With DFT-r2SCAN, we obtain for Pt5Cu2Al in Pbam an intensity reflection coefficient at 450 nm of 60 %, an intensity reflection coefficient at 550 nm of 65 %, an intensity reflection coefficient at 633 nm of 68 % and an intensity reflection coefficient at 650 nm of 69 %.

With MS2, we obtain for SrTeWO6 in P3 (remark: doubtful) a reciprocal of the direction-averaged inverse hole effective mass of 5.158 m_0.

With r2SCAN + SOC, we obtain for mobile electrons in SnGa4Sb2Te in I-42m (remark: The undoped crystal's own electrons and holes change the coefficient by 10 μV/K or more up to 10¹⁸ per cm³ at 600 K and up to 10¹⁹ at 900 K, and the second set's often at heavier doping and lower temperature too. Those values hang on the gap, and on giving electrons and holes the same relaxation time. r2SCAN usually makes a gap too narrow. HSE06 gives these bands a gap of 0.63 eV) a maximum power factor divided by relaxation time at room temperature with a Seebeck coefficient magnitude of at least 100 μV/K of 9.0 ×10¹⁰ W/(m K² s).

With DFT-r2SCAN, we obtain for germanium-silicon-antimony-tellurium glass (28 at.% Ge, 6 at.% Si, 7 at.% Sb and 59 at.% Te) (remark: a learned potential made the glass) a static dielectric constant of 26.518.

With r2SCAN+rVV10, we obtain for BaPdSc2O6 in P21/c a magnetic moment of 0.00 Bohr magnetons per atom.

Calculations on La3CoAg2 in Cmmm with DFT-r2SCAN yield a magnetic moment of 0.00 Bohr magnetons per atom.

With r2SCAN+rVV10 shifted to the HSE06 gap, we obtain for Np2LiRb3Se6 in C2/m a static refractive index n(0) of 2.26, a high-frequency dielectric constant ε_∞ of 5.13, a n at 589 nm of 2.46, a long-wavelength Δn of 0.158, a birefringence at 589 nm of 0.278 and a threshold energy for direct absorption of 1 per micrometer of 2.34 eV.

Calculations on IrHgAg2F8 in P2/m with DFT-HSE06 yield a calculated E_g^dir of 1.79 eV.

Calculations on CuMgAs in Pnma with DFT-r2SCAN yield a nearest-neighbour bond length d(Cu–As) of 2.51 Å and a nearest-neighbour bond length d(Mg–As) of 2.66 Å.

Calculations on Cr2CdSe3S in Imm2 with DFT-r2SCAN yield a magnetic moment of 0.86 Bohr magnetons per atom.

Calculations on Ge3SiO4Se4 in P-4 with r2SCAN with the gap of HSE06, with independent particles yield a thin-film extinction coefficient (k) at λ = 193 nm of 1.38 and a film refractive index at 193 nm of 2.38.

Calculations on iron-zirconium-boron glass (71 at.% Fe, 11 at.% Zr and 18 at.% B) with DFT-r2SCAN (remark: a learned potential made the glass) yield a harmonic c_V at 500 K of 0.459 kJ/(kg K) and a harmonic c_V at 600 K of 0.466 kJ/(kg K).